Simulation summary

compound	symmetry	method	result
monoclinic TaNb2VO10	Pm	PET-OMat-S+D3(BJ) (machine-learned potential)	conventional cell volume (14 atoms) 193.8 Å³
LaAg	Pnma	r2SCAN	volume of the unit cell (8 atoms) 229.3 Å³
tetragonal YScIn2N4	P4mm	PET-MAD-S 1.6+D3(BJ) (machine-learned potential)	cell volume (Z = 1) 101.5 Å³
In2PAs	R3m	PET-MAD-S 1.6 (machine-learned potential)	cell volume (hexagonal axes) 324.4 Å³; number of formula units Z 3
orthorhombic BaAg3Pb	Fmm2	HSE06	conventional cell volume 553.0 Å³; number of formula units Z 4
CsAlBr4	Pnma	r²SCAN+rVV10	conventional cell volume (Z = 4) 876.0 Å³
lakargiite (CaZrO3)	-	PET-OMAD-S (machine-learned potential)	volume of the unit cell 253.9 Å³; number of atoms in the cell 20; volume per atom 12.70 Å³
TaNi6Cu	P-6m2	r2SCAN	unit cell volume (Z = 1) 90.90 Å³
tetragonal Pt4Pd5	I4/mmm	PBEsol	unit cell volume (Z = 2) 267.8 Å³
cubic Ca3Pb	Pm-3m	r²SCAN+rVV10	cell volume V 126.0 Å³; number of formula units Z 1
Mg4TiSiO8	F-43m	PET-OMat-S (machine-learned potential)	cell volume V (56 atoms) 575.8 Å³
tetragonal CsKIn3	I4/mmm	PET-OMat-S (machine-learned potential)	unit cell volume 816.0 Å³; number of formula units Z 4; volume per atom 40.80 Å³